formula; symmetry; functional; result
C10H24Cl4CuN4S2; P-1, no. 2; r2SCAN+rVV10; "mean net atomic charge of N from Bader analysis -1.30 e; mean net atomic charge of H from Bader analysis 0.18 e; mean net atomic charge of Cu from Bader analysis 0.98 e; mean net atomic charge of C from Bader analysis 0.22 e; mean net atomic charge of S from Bader analysis 0.20 e; mean net atomic charge of Cl from Bader analysis -0.65 e"
pyrochlore-type Sc2Si2O7; -; DFT-r2SCAN; "mean net atomic charge of Sc from Bader analysis 2.12 e; mean net atomic charge of Si from Bader analysis 3.34 e; mean net atomic charge of O from Bader analysis -1.56 e"
Rb2NbOF5; I4mm, no. 107; DFT-r2SCAN; "mean net atomic charge of Rb from Bader analysis 0.92 e; mean net atomic charge of Nb from Bader analysis 2.97 e; mean net atomic charge of O from Bader analysis -1.08 e; mean net atomic charge of F from Bader analysis -0.75 e"
Mg2Ag4Ga; P1; DFT-r2SCAN; "mean net atomic charge of Mg from Bader analysis 1.52 e; mean net atomic charge of Ag from Bader analysis -0.73 e; mean net atomic charge of Ga from Bader analysis -0.11 e"
Ba3Al10TiO20; C2/m, no. 12; DFT-r2SCAN; "mean net atomic charge of Ba from Bader analysis 1.64 e; mean net atomic charge of Al from Bader analysis 2.57 e; mean net atomic charge of Ti from Bader analysis 2.36 e; mean net atomic charge of O from Bader analysis -1.65 e"
Cu5Au; P4/mmm, no. 123; DFT-r2SCAN; "mean net atomic charge of Cu from Bader analysis 0.06 e; mean net atomic charge of Au from Bader analysis -0.32 e"
VMn4Co10Si5; R-3m; DFT-r2SCAN; "mean net atomic charge of V from Bader analysis 1.10 e; mean net atomic charge of Mn from Bader analysis 0.63 e; mean net atomic charge of Co from Bader analysis -0.40 e; mean net atomic charge of Si from Bader analysis 0.08 e"
Hf2RhIr; Pmmn, no. 59; DFT-r2SCAN; "mean net atomic charge of Hf from Bader analysis 1.68 e; mean net atomic charge of Rh from Bader analysis -1.33 e; mean net atomic charge of Ir from Bader analysis -2.03 e"
Sr3Al2Bi4; C2/c; r2SCAN+rVV10; "mean net atomic charge of Sr from Bader analysis 1.41 e; mean net atomic charge of Al from Bader analysis 1.45 e; mean net atomic charge of Bi from Bader analysis -1.78 e"
Fe3Co4Ge; P4/mmm, no. 123; DFT-r2SCAN; "mean net atomic charge of Fe from Bader analysis 0.34 e; mean net atomic charge of Co from Bader analysis -0.21 e; mean net atomic charge of Ge from Bader analysis -0.17 e"
Ti6GeSi2; P-62m, no. 189; DFT-r2SCAN; "mean net atomic charge of Ti from Bader analysis 1.04 e; mean net atomic charge of Ge from Bader analysis -2.15 e; mean net atomic charge of Si from Bader analysis -2.05 e"
As2S5; Fdd2, no. 43; r2SCAN+rVV10; "mean net atomic charge of As from Bader analysis 0.85 e; mean net atomic charge of S from Bader analysis -0.34 e"
perovskite-type LuRh3B; -; DFT-r2SCAN; "mean net atomic charge of Lu from Bader analysis 1.72 e; mean net atomic charge of Rh from Bader analysis -0.56 e; mean net atomic charge of B from Bader analysis -0.04 e"
BaNiSn; Pnma, no. 62; DFT-r2SCAN; "mean net atomic charge of Ba from Bader analysis 1.23 e; mean net atomic charge of Ni from Bader analysis -0.55 e; mean net atomic charge of Sn from Bader analysis -0.68 e"
Ca4Cu2Zn3; C2/m; DFT-r2SCAN; "mean net atomic charge of Ca from Bader analysis 1.23 e; mean net atomic charge of Cu from Bader analysis -1.04 e; mean net atomic charge of Zn from Bader analysis -0.95 e"
Sr6PdAu2N; P21/c, no. 14; DFT-r2SCAN; "mean net atomic charge of Sr from Bader analysis 1.28 e; mean net atomic charge of Pd from Bader analysis -1.85 e; mean net atomic charge of Au from Bader analysis -1.88 e; mean net atomic charge of N from Bader analysis -2.05 e"
ferroelectric LiNbO3; -; DFT-r2SCAN; "mean net atomic charge of Li from Bader analysis 0.91 e; mean net atomic charge of Nb from Bader analysis 2.87 e; mean net atomic charge of O from Bader analysis -1.26 e"
Mn2FePt; I-4m2, no. 119; DFT-r2SCAN; "mean net atomic charge of Mn from Bader analysis 0.60 e; mean net atomic charge of Fe from Bader analysis 0.25 e; mean net atomic charge of Pt from Bader analysis -1.46 e"
C8H9NO2S; P-1, no. 2; r2SCAN+rVV10; "mean net atomic charge of C from Bader analysis 0.20 e; mean net atomic charge of H from Bader analysis 0.23 e; mean net atomic charge of O from Bader analysis -1.29 e; mean net atomic charge of N from Bader analysis -1.24 e; mean net atomic charge of S from Bader analysis 0.11 e"
LaMgSn2; I-42m; DFT-r2SCAN; "mean net atomic charge of La from Bader analysis 1.34 e; mean net atomic charge of Mg from Bader analysis 1.41 e; mean net atomic charge of Sn from Bader analysis -1.38 e"
Zr2NH2; P-3m1, no. 164; DFT-r2SCAN; "mean net atomic charge of Zr from Bader analysis 1.77 e; mean net atomic charge of N from Bader analysis -1.94 e; mean net atomic charge of H from Bader analysis -0.80 e"
Ca2LaFe3O8; Pmc21, no. 26; r2SCAN+U; "mean net atomic charge of Ca from Bader analysis 1.59 e; mean net atomic charge of La from Bader analysis 2.15 e; mean net atomic charge of Fe from Bader analysis 1.84 e; mean net atomic charge of O from Bader analysis -1.36 e"
Rb4Au3Cd; Pmm2, no. 25; DFT-r2SCAN; "mean net atomic charge of Rb from Bader analysis 0.72 e; mean net atomic charge of Au from Bader analysis -0.87 e; mean net atomic charge of Cd from Bader analysis -0.29 e"
axinite (Ca2FeAl2HSi4BO16); -; r2SCAN+U; mean net atomic charge of O from Bader analysis -1.65 e
Zr4N; Pm-3m, no. 221; DFT-r2SCAN; "mean net atomic charge of Zr from Bader analysis 0.51 e; mean net atomic charge of N from Bader analysis -2.04 e"
C10H4O2S2; P21/c, no. 14; r2SCAN+rVV10; "mean net atomic charge of C from Bader analysis 0.10 e; mean net atomic charge of H from Bader analysis 0.14 e; mean net atomic charge of O from Bader analysis -1.18 e; mean net atomic charge of S from Bader analysis 0.38 e"
TmPtAs; P63/mmc, no. 194; DFT-r2SCAN; "mean net atomic charge of Tm from Bader analysis 1.79 e; mean net atomic charge of Pt from Bader analysis -1.16 e; mean net atomic charge of As from Bader analysis -0.63 e"
Sr6PdPt; Amm2, no. 38; r2SCAN+rVV10; "mean net atomic charge of Sr from Bader analysis 0.82 e; mean net atomic charge of Pd from Bader analysis -2.39 e; mean net atomic charge of Pt from Bader analysis -2.55 e"
CoMnO3; C2/m, no. 12; r2SCAN+U; "mean net atomic charge of Co from Bader analysis 1.43 e; mean net atomic charge of Mn from Bader analysis 1.98 e; mean net atomic charge of O from Bader analysis -1.14 e"
Mg2Ir2Sn; Immm; DFT-r2SCAN; "mean net atomic charge of Mg from Bader analysis 1.61 e; mean net atomic charge of Ir from Bader analysis -1.81 e; mean net atomic charge of Sn from Bader analysis 0.40 e"
Hf6CoSn2; P-62m; DFT-r2SCAN; "mean net atomic charge of Hf from Bader analysis 0.93 e; mean net atomic charge of Co from Bader analysis -2.24 e; mean net atomic charge of Sn from Bader analysis -1.66 e"
Ti2MnCu; P4/mmm, no. 123; DFT-r2SCAN; "mean net atomic charge of Ti from Bader analysis 1.22 e; mean net atomic charge of Mn from Bader analysis -1.27 e; mean net atomic charge of Cu from Bader analysis -1.18 e"